tetragonal Er$_{2}$FeGa$_{8}$ (space group P4/mmm)
functional: DFT (r2SCAN)
volume: 17.6 Å3/atom

monoclinic Pd$_{2}$AlSi (space group P2$_{1}$)
functional: DFT (r2SCAN)
volume: 14.1 Å3/atom